First-principles data

monoclinic yttrium pentaphosphate in C2/c, No. 15, substitutional sulfur on the oxygen site, site 8f at 0.08 0.07 0.09 by DFT-HSE06 -> (2+/+) thermodynamic transition level above the valence band edge 1.42 eV, (2+/+) thermodynamic transition level below the conduction band edge 6.07 eV, (+/0) thermodynamic transition level above the valence band edge 1.66 eV, (+/0) thermodynamic transition level below the conduction band edge 5.84 eV
triclinic Ca4P6O19 in P-1, No. 2, substitutional fluorine on the oxygen site, site 2i at 0.18 0.97 0.44 by DFT-HSE06 -> (+/-) thermodynamic transition level above the valence band edge 4.58 eV, (+/-) thermodynamic transition level below the conduction band edge 2.85 eV
monoclinic C17H16N4 in Pc, No. 7 by r²SCAN+rVV10 -> elastic constant C46 1.5 GPa
SiO2 (101) (P41212) covered by NiTiO3 (0001) by r²SCAN+rVV10 with HSE06 band edges -> valence band step from SiO2 to NiTiO3 2.27 eV, conduction band step from SiO2 to NiTiO3 -1.12 eV